At the DFT-r2SCAN level, Pd6PtGa2 (space group Fmmm) shows an energy above the hull (EAH) of 38 meV per atom, a crystal binding energy relative to isolated atoms of 4.41 eV/atom, a total DOS at the Fermi energy of 0.44 per eV per atom, a bare linear specific-heat coefficient γ_b of 9.36 mJ/(mol K²), a theoretical density of 12.13 g/cc and an E_form (SOC) of -0.410 eV/atom.

At the DFT-r2SCAN level, MgCo6AsP3 (space group P-6m2) shows an energy above the hull (EAH) of 90 meV per atom, a crystal binding energy relative to isolated atoms of 4.33 eV/atom, a total DOS at the Fermi energy of 0.41 per eV per atom, a bare linear specific-heat coefficient γ_b of 10.6 mJ/(mol K²) and a theoretical density of 7.10 g/cc.

According to DFT-r2SCAN, Sr2NiPt4Ga3 (space group P-4m2) has an energy above the hull (EAH) of 54 meV per atom, a crystal binding energy relative to isolated atoms of 4.75 eV/atom, a total DOS at the Fermi energy of 0.47 per eV per atom, a bare linear specific-heat coefficient γ_b of 11.0 mJ/(mol K²), a theoretical density of 10.69 g/cc and an E_form (SOC) of -0.778 eV/atom.

According to PBEsol+DMFT, HfZr3Cr2Mn6 (space group R3m) has a Sommerfeld coefficient γ of 73.49 mJ/(mol K²).